{"compound": "cadmium zinc telluride Cd2ZnTe3", "space_group": "Pm", "method": "PET-OMAD-S (machine-learned potential)", "unit cell volume [Å³]": 384.5, "number of formula units Z": 2}
{"compound": "Li2GeSe3", "space_group": "Cc", "method": "PBEsol", "volume of the conventional unit cell [Å³]": 563.8, "number of formula units Z": 4}
{"compound": "Nb-V-W compound NbVW2", "space_group": "Immm", "method": "r²SCAN", "unit cell volume (8 atoms) [Å³]": 125.5}
{"compound": "Ti2CN", "space_group": "Cmmm", "method": "PET-OMAD-S (machine-learned potential)", "unit cell volume [Å³]": 229.3, "number of atoms in the cell": 24}
{"compound": "yttrium aluminum nitride Y3AlN", "space_group": "Pm-3m", "method": "r²SCAN", "unit cell volume (Z = 1) [Å³]": 108.5}
{"compound": "Ag-Cu compound Ag9Cu", "space_group": "P4/mmm", "method": "CHGNet 0.3.0 (machine-learned potential)", "conventional cell volume [Å³]": 173.7, "number of atoms in the cell": 10, "volume per atom [Å³]": 17.37}
{"compound": "Ca-Sc-Al compound Ca3ScAl8", "space_group": "P-4m2", "method": "r²SCAN", "cell volume V (12 atoms) [Å³]": 243.4}
{"compound": "gadolinium palladium boride GdPd3B", "space_group": "Pm-3m", "method": "PBEsol", "cell volume (Z = 1) [Å³]": 78.17, "volume per atom [Å³]": 15.63}
{"compound": "lanthanum gallium selenide LaGaSe2", "space_group": "Pmn21", "method": "MACE-MPA-0 (machine-learned potential)", "volume of the unit cell (Z = 2) [Å³]": 202.7, "volume per atom [Å³]": 25.34}
{"compound": "Cu2CdVS2Se2", "space_group": "Fmm2", "method": "r²SCAN", "unit cell volume [Å³]": 677.4, "number of formula units Z": 4}
{"compound": "europium chloride EuCl2", "space_group": "Pnma", "method": "MACE-MPA-0 (machine-learned potential)", "volume of the conventional unit cell [Å³]": 300.1, "number of atoms in the cell": 12}
{"compound": "Cd2SSe", "space_group": "P-4m2", "method": "r²SCAN", "unit cell volume [Å³]": 107.9, "number of formula units Z": 1}
{"compound": "iron tantalum niobium sulfide FeTaNbS6", "space_group": "P1", "method": "PET-OMat-S+D3(BJ) (machine-learned potential)", "unit cell volume (9 atoms) [Å³]": 156.4, "volume per atom [Å³]": 17.38}
{"compound": "La2Pd2AsP", "space_group": "P-6m2", "method": "r²SCAN", "volume of the conventional unit cell [Å³]": 130.8, "number of formula units Z": 1}
{"compound": "Ga4Al3As7", "space_group": "R3", "method": "HSE06", "unit-cell volume (hexagonal axes) [Å³]": 960.7, "number of atoms in the cell": 42}
{"compound": "Sc-Pt compound Sc5Pt2", "space_group": "Ibam", "method": "r²SCAN", "unit cell volume (Z = 4) [Å³]": 574.0}